Compound & Symmetry & Method & Result \\
\hline
orthorhombic SnWO$_{4}$ & - & r²SCAN & cell volume V (24 atoms) 331.0 Å³ \\
monoclinic Ag$_{3}$NbO$_{4}$ & P2/c & r²SCAN & cell volume V 221.9 Å³; number of atoms in the cell 16 \\
nitronium nitrate (N$_{2}$O$_{5}$) & - & r2SCAN+rVV10 & cell volume V (14 atoms) 158.3 Å³ \\
KTlInF7 & Amm2 & HSE06 & cell volume V 319.3 Å³; number of formula units Z 2; volume per atom 15.97 Å³ \\
rhombohedral CuInSi$_{2}$O$_{6}$ & R3 & PBEsol & cell volume V (hexagonal axes) 292.7 Å³; number of formula units Z 3; volume per atom 9.758 Å³ \\
NdThAl4 & P6/mmm & r²SCAN & cell volume V (6 atoms) 142.0 Å³ \\
Pt & Fm-3m & WC & cell volume V (4 atoms) 60.70 Å³ \\
orthorhombic Cs$_{6}$TaVTe$_{8}$ & Pmn2$_{1}$ & r2SCAN+rVV10 & cell volume V (Z = 2) 1437 Å³; volume per atom 44.92 Å³ \\
tetragonal Cs$_{3}$TaO$_{8}$ & I-42m & r²SCAN & cell volume V 459.2 Å³; number of formula units Z 2 \\
rhombohedral SnGeSSe & R3m & MACE-MPA-0 (machine-learned potential) & cell volume V (hexagonal axes) 295.7 Å³; number of formula units Z 3 \\
cubic Bi$_{13}$O$_{20}$ & I23 & r²SCAN & cell volume V 1100 Å³; number of formula units Z 2 \\
trigonal Cd$_{5}$ZnTe$_{6}$ & P3m1 & PET-OMat-S (machine-learned potential) & cell volume V 422.6 Å³; number of formula units Z 1 \\